When CaAu2O4 [I41/a] is calculated with r2SCAN, the bulk modulus is 114 GPa. When Mn4AlSiC2 [P-6m2, No. 187] is calculated with r2SCAN (remark: metallic, and in good metals electrons carry most of the heat), the bulk over shear modulus is 1.94, the longitudinal sound speed is 7.36 km/s, the transverse sound speed is 4.07 km/s, the mean sound speed is 4.53 km/s, the Debye temperature is 610 K and the minimum lattice thermal conductivity is 1.8 W/(m K). We ran MGGAC on ZrMoSnSe6 [P3m1, No. 156] and found that its density of states within about 0.2 eV of the Fermi level is 0.241 states/eV per atom. When the (112) surface of FeB [I41/amd] (ending in B over Fe) is calculated with r2SCAN, the surface energy is 2.13 J/m2. We ran r2SCAN on a (110)-oriented YN surface [F-43m, No. 216] and found that its surface energy is 1.44 J/m2. When PaNCl [Pmmn, No. 59] is calculated with r2SCAN+rVV10, the formation energy is -2.06 eV/atom. We ran r2SCAN on VCo2Zn [P4/mmm, No. 123] and found that its quadrupole coupling size (Co) is 28.6 MHz, its highest NQR line (Co) is 5.77 MHz, its field gradient Vzz (Zn) is -2.33 ×10²¹ V/m², its field gradient's asymmetry (Zn) is 0.40, its quadrupole coupling size (Zn) is 6.86 MHz and its highest NQR line (Zn) is 2.00 MHz. We ran r2SCAN on HfV6P4 [P-6m2, No. 187] and found that its interband ε2 (0.5 eV) is 49, its interband ε2 (0.75 eV) is 52, its interband ε2 (1 eV) is 56, its interband ε2 (1.25 eV) is 36, its interband ε2 (1.5 eV) is 27 and its interband ε2 (2 eV) is 26. When C18H20N2O14S2 [P-1, No. 2] is calculated with r2SCAN+rVV10, the elastic constant (C44) is 3.2 GPa, the elastic constant (C55) is 8.1 GPa, the elastic constant (C66) is 5.1 GPa, the elastic constant (C14) is 2.2 GPa, the elastic constant (C15) is 7.0 GPa and the elastic constant (C16) is 5.0 GPa. We ran r2SCAN on Ca2Ni2Si [Fdd2, No. 43] and found that its field gradient Vzz (Ca) is 3.41 ×10²¹ V/m², its field gradient's asymmetry (Ca) is 0.96, its quadrupole coupling size (Ca) is 3.36 MHz, its highest NQR line (Ca) is 0.650 MHz, its field gradient Vzz (Ni) is 3.59 ×10²¹ V/m² and its field gradient's asymmetry (Ni) is 0.79. We ran PET-OMat-S (machine-learned potential) on Zr4MoCo [I422] and found that its elastic constant C44 is 2.75 GPa and its Poisson's ratio (Hill average) is 0.466. We ran r2SCAN on Zr3WMn8 [P1, No. 1] and found that its mean Bader basin volume (Zr) is 15.3 Å³, its mean Bader basin volume (W) is 21.9 Å³ and its mean Bader basin volume (Mn) is 15.2 Å³. When Cl substituting for O in MgSeO3 [Pnma, No. 62] (on the 8d position, fractional coordinates 0.18, 0.08, 0.36) is calculated with r2SCAN with HSE06 band edges, the transition level above valence band (+1/0) is 2.92 eV, the transition level below conduction band (+1/0) is 2.69 eV, the transition level above valence band (0/-1) is 4.09 eV and the transition level below conduction band (0/-1) is 1.52 eV. We ran r2SCAN+U on CaLaBiFeO6 [Pc, No. 7] (at T = 300 K) and found that its lattice thermal conductivity is 1.8 W/(m K), its isotopically pure lattice thermal conductivity is 1.8 W/(m K), its lattice thermal conductivity in 100 nm grains is 1.6 W/(m K), its lattice thermal diffusivity is 0.69 mm²/s, its isochoric heat capacity is 2.65 MJ/(m³ K) and its heat capacity weighted anharmonic linewidth percent of frequency is 5.0. We ran r2SCAN on Ba2La4CuPtO10 [Cmmm] (at 300 K) and found that its lattice thermal conductivity is 2.6 W/(m K), its isotopically pure lattice thermal conductivity is 2.6 W/(m K), its lattice thermal conductivity in 100 nm grains is 2.2 W/(m K), its lattice thermal diffusivity is 1.1 mm²/s, its isochoric heat capacity is 2.30 MJ/(m³ K) and its heat capacity weighted anharmonic linewidth percent of frequency is 3.2. We ran r2SCAN on Ag2CdZn3Ga2S8 [P1, No. 1] and found that its electron effective mass is 0.20 m_e. When PaSiB [P-6m2, No. 187] is calculated with r2SCAN, the permittivity at 633 nm (ε1) is 1.4 and the permittivity at 633 nm (ε2) is 16. We ran HSE06 on Li3Cr2TiO6 [P-1] and found that its sizes of the largest moments within atomic spheres (Cr) is 2.43 μB and its sizes of the largest moments within atomic spheres (Ti) is 0.65 μB. When C14H24Pb2 [C2/m] is calculated with r2SCAN+rVV10, the volume is 10.8 Å³/atom. We ran r2SCAN+rVV10 on C10H17NO6 [P21, No. 4] and found that its field gradient Vzz (N) is -6.60 ×10²¹ V/m², its field gradient's asymmetry (N) is 0.40, its quadrupole coupling size (N) is 3.26 MHz and its highest NQR line (N) is 2.78 MHz. When CaLaSi2 [Pmc21, No. 26] is calculated with r2SCAN, the mean Bader charge (Ca) is 1.32 e, the mean Bader charge (La) is 1.22 e and the mean Bader charge (Si) is -1.27 e. When Cu3(OH)2F4 [P21/c, No. 14] is calculated with r2SCAN, the bulk modulus is 66 GPa. When a (010)-oriented double perovskite La2ZnTiO6 surface (11.2 Å thick film) is calculated with PBEsol+U (remark: doubtful: it includes the strain energy of another functional's geometry), the surface energy is 1.27 J/m2. When YPtAuZn [R3m, No. 160] is calculated with r2SCAN, the electrons per atom (filled shells, Zn 3d) is 10 and the band centre from the Fermi level (filled shells, Zn 3d) is -7.53 eV. We ran r2SCAN+rVV10 on Y6BiSb3Te2 [C2/m, No. 12] and found that its mean Bader basin volume (Y) is 17.0 Å³, its mean Bader basin volume (Bi) is 43.7 Å³, its mean Bader basin volume (Sb) is 42.0 Å³ and its mean Bader basin volume (Te) is 41.8 Å³. We ran r2SCAN with HSE06 band edges on the interface between ZrBi and SiGe(100) (remark: this method failed its lab check) and found that its electron barrier is 0.37 eV and its hole barrier is 0.66 eV. We ran HSE06 + spin-orbit coupling on the In0.9375Ga0.0625As0.625Sb0.375/InAs heterojunction on a (001) GaSb substrate (remark: a layer has next to no gap) and found that its electron barrier from the first layer into the second is -0.147 eV, its hole barrier from the first layer into the second is 0.393 eV, its calculated first layer's gap is 0.016 eV and its calculated second layer's gap is 0.263 eV. When Cd2Hg2ZnTe5 [Cm, No. 8] is calculated with Stillinger-Weber (force field), the lowest optical phonon at the zone centre (negative if imaginary) is 43.01 cm⁻¹. When YIrGe [P-62m, No. 189] is calculated with r2SCAN, the reflectance (450 nm) is 40 %, the reflectance (550 nm) is 38 %, the reflectance (633 nm) is 47 % and the reflectance (650 nm) is 49 %. When Y2CuInS4 [Cmcm, No. 63] (at T = 300 K) is calculated with r2SCAN, the lattice thermal conductivity within one 100 nm grain (a) is 1.4 W/(m K), the lattice thermal conductivity within one 100 nm grain (b) is 0.55 W/(m K) and the lattice thermal conductivity within one 100 nm grain (c) is 0.88 W/(m K). We ran r2SCAN+U on CsCr3F9 [P6/mmm, No. 191] and found that its interband ε2 (0.5 eV) is 0.01, its interband ε2 (0.75 eV) is 1.3, its interband ε2 (1 eV) is 2.2, its interband ε2 (1.25 eV) is 1.0, its interband ε2 (1.5 eV) is 0.26 and its interband ε2 (2 eV) is 0.06. We ran TASK on K2CaPbBr6 [R3, No. 146] and found that its hole mass (harmonic mean over directions) is 2.930 m_e.